First-principles data

Q: What does DFT-HSE06 give for zinc-blende GaP (space group F-43m)?
A: The min[E_CB2(k) − E_CB1(k)] for k near the CBM (HSE06, up to 5 eV) is 0.29 eV.

Task: estimate the DFT-HSE06 result for delafossite AgAlO2 (space group R-3m).
Answer: min[E_CB2(k) − E_CB1(k)] for k near the CBM (HSE06, up to 5 eV) 4.84 eV